Simulation summary

compound & symmetry & functional & remark & result \\
\hline
TlCrMoF$_{6}$ & C2/c & r2SCAN+U & - & net magnetic moment 0.00 μB per formula unit \\
TaSiTe & P4/nmm & r2SCAN+rVV10 & - & net moment per formula unit 0.00 μB \\
NbAu & P4/nmm & r2SCAN & the magnetic order is undecided & total spin moment per formula unit 0.00 μB \\
Cu$_{2}$Be$_{2}$O$_{5}$ & Pca2$_{1}$ & r2SCAN & - & total magnetic moment 0.23 μB per formula unit \\
Li$_{4}$Be$_{3}$O$_{5}$ & Imm2 & r2SCAN & - & magnetic moment per formula unit 0.00 μB \\
BaVO$_{2}$N & P4mm & r2SCAN+rVV10 & - & total magnetic moment 0.00 μB/formula unit \\
BaTaO$_{3}$ & Pm$\bar{3}$m & PBEsol & - & magnetic moment 0.00 μB/formula unit \\
NiAu$_{2}$ZrO$_{4}$ & P$\bar{1}$ & r2SCAN+U & - & net magnetic moment 0.00 μB per formula unit \\
Sn2IF3 & Cmcm & HSE06 & - & M$_{tot}$ per f.u. 0.00 Bohr magnetons \\
Y$_{2}$AgNiO$_{5}$ & Pbcm & r2SCAN+U & the magnetic order is undecided & magnetic moment 0.00 μB per formula unit \\
rutile-type palladium(II) fluoride & P4$_{2}$/mnm & r2SCAN+rVV10 & - & total magnetic moment per formula unit 0.00 μB \\
Fe5Ni7 & C2/m & PBEsol & - & magnetic moment per formula unit 17.49 μB \\
EuZn2P2 & P-3m1 & r2SCAN & - & M$_{tot}$ per f.u. 7.0 Bohr magnetons \\
Sr$_{2}$Pt$_{2}$Sn & Fdd2 & r2SCAN & - & magnetic moment per formula unit 0.00 μB \\
Eu$_{2}$O$_{2}$Te & P$\bar{3}$m1 & PBEsol & another spin order may be lower & total spin moment 12.56 μB/formula unit \\
BaGd$_{2}$ZnO$_{5}$ & Pnma & revPBE & - & magnetic moment 0.00 μB per formula unit \\